DFT results

| compound | space group | system | functional | remark | result |
|---|---|---|---|---|---|
| IrMg2Pt | P4/mmm | - | DFT-r2SCAN | - | density of states at the Fermi level with spin-orbit coupling 0.42 per eV per atom; SOC-corrected cohesive energy 4.32 eV/atom |
| Fe2P5O16 | P2/c | - | r2SCAN+U | - | magnetisation μ0M 0.33 T; Fermi-level spin polarization 100 % |
| orthorhombic Bi2CaO9Ta2 | - | Ca-site Li, growth conditions giving the lowest defect formation energy | r2SCAN with HSE06 band edges | - | defect formation energy E^f for a mid-gap Fermi level 0.30 eV |
| Ba2O24Re3Sr6Ti5 | C2/m | - | r2SCAN+U | - | ΔHf -3.03 eV/atom |
| Cd7MgO8 | P3m1 | missing Cd atom, Wyck. 3d, x/a = 0.5, y/b = 0.5, z/c = 0.99 | r2SCAN with HSE06 band edges | - | (1−/2−) CTL above the VBM 1.28 eV; (1−/2−) CTL below the CBM 0.18 eV |
| In2Se4Sr | Cccm | - | r2SCAN+rVV10 shifted to the HSE06 gap | - | index of refraction for a-polarized light (589 nm) 2.89; refractive index n along [010] at λ = 589 nm 2.62; n (E ∥ c, λ = 589 nm) 2.61 |
| F2V | Pbca | - | DFT-r2SCAN | - | bulk modulus 99 GPa |
| H4Na2Pt | I4/mmm | conduction electrons | r2SCAN + spin-orbit coupling | - | Seebeck coefficient α for a doping density of 1e+18/cm³ at room temperature -424 uV/K; Seebeck coefficient α for a doping density of 1e+19/cm³ at room temperature -231 uV/K; Seebeck coefficient α for a doping density of 1e+20/cm³ at room temperature -78 uV/K |
| amorphous C65H35 at 1.858 g/cm³ | - | - | r2SCAN+rVV10 | a learned potential made the glass; this method failed its lab check; its conductivities tend to be low | AF thermal conductivity at 600 K 1.48 W/(m K) |
| cubic SrMg(111)/fcc Cu(111), fit 3 | - | - | r2SCAN+rVV10 | - | separation work 2.03 J/m2; shortest interatomic distance across the interface 2.51 Å; work function of the film minus that of the substrate -1.95 eV |
| IrPd2Sr8 | C2/m | - | r2SCAN+rVV10 | - | cell volume per atom 41.4 Å3/atom |
| Ti3VC4 | Cmmm | - | DFT-r2SCAN | - | superconducting pairing gap 0.41 meV; relative width of the superconducting gap distribution 88 %; superconducting London penetration depth 52 nm; coherence length in the superconducting state 180 nm; phonon-enhanced Sommerfeld coefficient 8.2 mJ/(K² mol of formula units); density of states at the Fermi level for both spins 0.29 per eV per atom |
| Cu2Pd3Zr2 | C2/m | - | DFT-r2SCAN | - | shear modulus of elasticity 54.4 GPa; Young's modulus E 147 GPa; lateral contraction ratio ν 0.35; ρ_calc 9.46 g/cc; bulk modulus −V(∂P/∂V) 158 GPa; elastic anisotropy (universal index) 1.7 |
| BBa2FN2 | Pnma | N-on-B antisite | r2SCAN with HSE06 band edges | further charges may be stable | number of unpaired electrons in the +2 charge state 0.00; number of unpaired electrons in the 0 charge state 0.00; number of unpaired electrons in the -1 charge state 1; number of unpaired electrons in the -2 charge state 0.00 |
| AlFeSi | P4/nmm | - | DFT-r2SCAN | - | bulk modulus 147 GPa |
| BaAl2O4 | P6322 | +1.8% shear strain between [1-100] and [0001] | PET-OMAD-S (machine-learned potential) | - | energy relative to the unstrained structure 0.205 meV/atom; shear stress component 0.287 GPa |